PET-MAD-S 1.6+D3(BJ) (machine-learned potential) predicts that orthorhombic InS has a volume of the unit cell of 190.9 Å³ and a number of formula units Z of 4. PET-OMAD-S (machine-learned potential) gives ordered Sn0.125Si0.875 (space group R3m, #160) a unit cell volume (hexagonal axes) of 518.3 Å³, a number of atoms in the cell of 24 and a volume per atom of 21.60 Å³. HSE06 hybrid DFT gives MgCdZnHgS4 (space group I-4, #82) a volume of the conventional unit cell (16 atoms) of 374.0 Å³. r2SCAN+rVV10 predicts that Ba2AlSe4 (space group P2_1/c, #14) has a volume of the conventional unit cell (Z = 8) of 1697 Å³ and a volume per atom of 30.31 Å³. r2SCAN meta-GGA predicts that Ba8PdTe5O24 (space group R3m, #160) has a conventional cell volume (hexagonal axes, 114 atoms) of 1729 Å³. r2SCAN meta-GGA predicts that MgTaRuIr (space group F-43m, #216) has a conventional cell volume of 242.2 Å³ and a number of formula units Z of 4. r2SCAN+U gives Ti24Ta2O53 (space group C2, #5) a unit cell volume of 1808 Å³ and a number of formula units Z of 2. MS0 predicts that rhombohedral KNbO3 (space group R3m) has a cell volume (hexagonal axes, 15 atoms) of 198.0 Å³. SevenNet-0 (machine-learned potential) predicts that KBiHf2O6 (space group Pmm2, #25) has a cell volume (Z = 1) of 144.3 Å³ and a volume per atom of 14.43 Å³. GFN1-xTB (tight binding) predicts that PbSi3C2Ge2 (space group P3m1, #156) has a unit cell volume of 138.8 Å³, a number of atoms in the cell of 8 and a volume per atom of 17.35 Å³. DFT (PBEsol) gives Li2Cd2Ti (space group P4/m, #83) a volume of the unit cell (Z = 2) of 174.3 Å³ and a volume per atom of 17.43 Å³. PBE0 predicts that Ba2Zr3F16 (space group P-1, #2) has a volume of the unit cell of 435.1 Å³ and a number of atoms in the cell of 21. MACE-MPA-0 (machine-learned potential) gives RbCaHfNbO6 (space group F-43m, #216) a unit cell volume of 552.0 Å³, a number of atoms in the cell of 40 and a volume per atom of 13.80 Å³. revTPSS predicts that Cs2ZnGe3S8 (space group P2_1/c, #14) has a unit cell volume (56 atoms) of 1680 Å³ and a volume per atom of 30.00 Å³. HSE12s predicts that CmPd3 (space group Pm-3m, #221) has a conventional cell volume (4 atoms) of 71.34 Å³. HSE06 hybrid DFT gives Cs5AuCl4 (space group C2/m, #12) a unit cell volume of 900.3 Å³, a number of atoms in the cell of 20 and a volume per atom of 45.01 Å³. r2SCAN meta-GGA gives AlGa3N4 (space group Amm2) a volume of the conventional unit cell of 186.7 Å³ and a number of formula units Z of 2. r2SCAN+rVV10 predicts that LiAgHg2Br6 (space group R-3) has a volume of the conventional unit cell (hexagonal axes) of 822.3 Å³ and a number of formula units Z of 3. HSE06+D3 gives T′-Nd2CuO4 (space group I4/mmm) a unit cell volume (Z = 2) of 185.4 Å³. rigid-ion Morse (force field) gives SrTiO3 (space group R3c, #161) (remark: doubtful) a volume of the conventional unit cell (hexagonal axes) of 362.1 Å³ and a number of formula units Z of 6. r2SCAN+rVV10 gives RbK2SeF (space group P4/mmm, #123) a unit cell volume of 137.0 Å³ and a number of atoms in the cell of 5. r2SCAN meta-GGA gives LuPd2Au2 (space group C2/m) a volume of the conventional unit cell (Z = 2) of 175.5 Å³. PET-OMAD-S (machine-learned potential) predicts that ordered Mg0.5Cd0.5Se (space group P3m1, #156) has a cell volume V (4 atoms) of 108.7 Å³. HSE06+D3 predicts that LuGeSe3 (space group P21/c) has a unit cell volume (Z = 4) of 463.2 Å³ and a volume per atom of 23.16 Å³. r2SCAN+U gives Cu5O4 (space group Cmmm, #65) a unit-cell volume (18 atoms) of 202.3 Å³. MACE-MPA-0 (machine-learned potential) predicts that In3Al3P2As4 (space group P3m1, #156) has a unit cell volume of 303.1 Å³ and a number of atoms in the cell of 12. DFT (PBE) gives PbSc2SnO6 (space group P4/mmm, #123) a unit cell volume (10 atoms) of 136.7 Å³. r2SCAN+rVV10 predicts that BaLaAuTe2S (space group Cmcm) has a cell volume of 727.9 Å³ and a number of formula units Z of 4. DFT (PBEsol) gives K2ZrCl4Br2 (space group I4/m, #87) a unit-cell volume (18 atoms) of 527.5 Å³. DFT (PBE) gives TaRuS4 (space group P2_1/c, #14) a conventional cell volume of 203.6 Å³ and a number of formula units Z of 2. r2SCAN+rVV10 gives calcite-type FeBO3 (space group R-3c, #167) a volume of the unit cell (hexagonal axes) of 266.1 Å³ and a number of atoms in the cell of 30. r2SCAN meta-GGA predicts that Ca3La3Os2O12 (space group P1, #1) has a unit cell volume of 271.4 Å³, a number of atoms in the cell of 20 and a volume per atom of 13.57 Å³.